With r2SCAN meta-GGA, we obtain for VPtSi in Pnma a unit cell volume of 172.8 Å³ and a number of formula units Z of 4.
With r2SCAN meta-GGA, we obtain for SnPb₃Se₂Te₂ in P4/mmm a unit cell volume (Z = 1) of 253.2 Å³.
With r²SCAN+U, we obtain for NiZnF₄ in Cmmm a unit cell volume of 136.1 Å³, a number of formula units Z of 2 and a volume per atom of 11.34 Å³.
With DFT (PBE), we obtain for BiInCuAu₂ in P3m1 a unit cell volume of 109.2 Å³ and a number of atoms in the cell of 5.
With rev-vdW-DF2, we obtain for CuGe₂SnO₅ in P3m1 a unit cell volume of 132.8 Å³ and a number of atoms in the cell of 9.
With DFT (PBEsol), we obtain for FeMnGe in Cmcm a unit cell volume of 140.1 Å³ and a number of formula units Z of 4.
Calculations on IrNdSi in I4₁md with r2SCAN meta-GGA yield a unit cell volume of 251.5 Å³ and a number of atoms in the cell of 12.
Calculations on Co8Fe4Si3Ge in Pm-3m with LAK yield a unit cell volume of 185.2 Å³ and a number of formula units Z of 1.
With r2SCAN meta-GGA, we obtain for FeCuZn4 in C2/m a unit cell volume (Z = 2) of 156.0 Å³.
With DFT (PBEsol), we obtain for GaAuCa in Pnma a unit cell volume of 250.4 Å³ and a number of atoms in the cell of 12.
Calculations on Ni₄MgSb₂ in R3̄m with HSE06 hybrid DFT (remark: doubtful: it relaxed to a cell whose proportions differ from the given one's by over 8%) yield a unit cell volume (hexagonal axes, Z = 3) of 327.3 Å³.
Calculations on ZnLaMg₂Sb₃ in P6₃/mmc with DFT (PBEsol) yield a unit cell volume (Z = 2) of 413.5 Å³.
With HISS, we obtain for Ni₇Ge in P6̄m2 (remark: doubtful) a unit cell volume of 94.56 Å³, a number of formula units Z of 1 and a volume per atom of 11.82 Å³.
With HSE06+D3, we obtain for C₁₀H₆Al₂F₄N₄ in C2/m a unit cell volume of 627.4 Å³ and a number of atoms in the cell of 52.
With DFT-LDA, we obtain for ZnMgCa in I4mm a unit cell volume of 133.7 Å³, a number of formula units Z of 2 and a volume per atom of 22.29 Å³.
With r2SCAN meta-GGA, we obtain for Ru₃NiLi₂Si₂ in R3̄m a unit cell volume (hexagonal axes, Z = 3) of 284.6 Å³.